According to hybrid DFT (HSE06), the tin-oxygen pair (Sn$_\text{In}$–O$_\text{i}$) in bixbyite In$_2$O$_3$ has a trap level E$_t$ − E$_v$ (+/-) of 2.06 eV and a trap depth E$_c$ − E$_t$ (+/-) of 0.54 eV.

At the DFT (r2SCAN) level, the magnesium-tin pair (MgC–SnC) in cubic diamond (C) shows a trap level E$_t$ − E$_v$ (2+/+) of -0.25 eV, a trap level E$_t$ − E$_v$ (+/0) of 0.51 eV, a trap level E$_t$ − E$_v$ (0/-) of 4.09 eV and a trap level E$_t$ − E$_v$ (-/2-) of 4.65 eV.

According to hybrid DFT (HSE06), sulfur on the oxygen site (SO) in orthorhombic TeO$_2$ (space group Fdd2) has a trap level E$_t$ − E$_v$ (4+/0) of 1.61 eV and a trap depth E$_c$ − E$_t$ (4+/0) of 2.79 eV.

According to r2SCAN+rVV10 with HSE06 band edges, an arsenic vacancy (VAs) in orthorhombic MgBa$_2$As$_2$ (space group Cmc2$_1$) (site at 0 0.44 0.8, multiplicity 4, Wyckoff letter a) has a trap level E$_t$ − E$_v$ (2+/+) of 0.70 eV, a trap depth E$_c$ − E$_t$ (2+/+) of 0.76 eV, a trap level E$_t$ − E$_v$ (+/0) of 1.44 eV and a trap depth E$_c$ − E$_t$ (+/0) of 0.02 eV.

According to DD-RSH-CAM, indium on the tin site (InSn) in orthorhombic SnTe (space group Pnma) has a trap level E$_t$ − E$_v$ (0/-) of 0.00 eV and a trap depth E$_c$ − E$_t$ (0/-) of 0.35 eV.

According to DD-RSH-CAM, oxygen on the phosphorus site (OP) in orthorhombic ordered InAs$_{0.75}$P$_{0.25}$ (space group Pmm2) has a trap level E$_t$ − E$_v$ (+/0) of 0.70 eV and a trap depth E$_c$ − E$_t$ (+/0) of 0.00 eV.

At the r2SCAN with HSE06 band edges level, the oxygen self-interstitial (O$_\text{i}$) in RTP (RbTiO$_5$P) shows a trap level E$_t$ − E$_v$ (0/2-) of 3.51 eV and a trap depth E$_c$ − E$_t$ (0/2-) of 1.28 eV.

According to hybrid DFT (HSE06), the boron-fluorine pair (B$_\text{Si}$–F$_\text{i}$) in alpha-quartz SiO$_2$ (remark: B_Si–F_i(-2) is lower with its parts further apart; B_Si–F_i can rearrange into a lower defect) has a trap level E$_t$ − E$_v$ (-/2-) of 4.17 eV and a trap depth E$_c$ − E$_t$ (-/2-) of 3.62 eV.